Calculated properties

La₄BiSe₃ (space group Pmmm) | r2SCAN+rVV10 | states at the Fermi level per eV per atom of its element (La 5d) 0.79 | states at the Fermi level per eV per atom of its element (La 4f) 0.19 | states at the Fermi level per eV per atom of its element (Bi 6s) 0.004 | states at the Fermi level per eV per atom of its element (Bi 6p) 0.12 | states at the Fermi level per eV per atom of its element (Se 4p) 0.058
MgAg₂MoSe₄ (space group I4̄) | PBEsol+DMFT (remark: not the ground state) | largest lasting moment of a d shell in the paramagnet 1.753 μB | largest instantaneous moment of a d shell 2.279 μB
Mo₃SSe₂Te₃ (space group P3m1) | HSEsol+SOC | density of states within about 0.2 eV of the Fermi level 0.250 states/eV per atom
Ti₂Cr₂AlC₃ MAX phase | DFT (r2SCAN) | net magnetic moment 0.00 μB/atom
Ba2SnSb2 (space group Immm) | r2SCAN+rVV10 | states at Fermi level with spin-orbit coupling 0.41 per eV per atom
YPd₂Ag (space group Fm3̄m) | DFT (r2SCAN) | states at the Fermi level per eV per atom of its element (Y 4d) 0.65 | states at the Fermi level per eV per atom of its element (Pd 4d) 0.23 | states at the Fermi level per eV per atom of its element (Ag 4d) 0.065
Fe₂Mo₂O₇(SeO₃)₂·H₂O (space group C2/c) | r2SCAN+U | elastic constant (C46) -4.0 GPa
Hg2CdSe3 (space group Cc) | r2SCAN+rVV10 | mean on site force constant (Hg) 66 N/m | mean on site force constant (Cd) 86 N/m | mean on site force constant (Se) 112 N/m